1. Al2Pd9Te (No. 123): r2SCAN meta-GGA reflectance (450 nm) 61 %, reflectance (550 nm) 62 %, reflectance (633 nm) 63 %, reflectance (650 nm) 63 %
2. HgPbTl2Cl4 (No. 12): r²SCAN+rVV10 shifted to the HSE06 gap refractive index at long wavelengths 2.29, electronic permittivity 5.22, refractive index at 589 nm 2.43, birefringence at long wavelengths 0.164, birefringence at 589 nm 0.224, onset of direct absorption at 1 per μm 3.09 eV
3. SrPd4SnP2 (P4/mmm): r2SCAN meta-GGA field gradient Vzz (Sr) -2.69 ×10²¹ V/m², field gradient's asymmetry (Sr) 0.00, quadrupole coupling size (Sr) 19.8 MHz, highest NQR line (Sr) 3.31 MHz, field gradient Vzz (Sn) 1.08 ×10²¹ V/m², field gradient's asymmetry (Sn) 0.00
4. amorphous Si$_{0.73}$Ca$_{0.16}$Al$_{0.11}$O$_{x}$: r²SCAN+rVV10 (remark: a learned potential made the glass) harmonic heat capacity (100 K) 0.274 J/(g K), harmonic heat capacity (150 K) 0.425 J/(g K), harmonic heat capacity (200 K) 0.549 J/(g K), harmonic heat capacity (250 K) 0.652 J/(g K), harmonic heat capacity (300 K) 0.737 J/(g K), harmonic heat capacity (400 K) 0.865 J/(g K)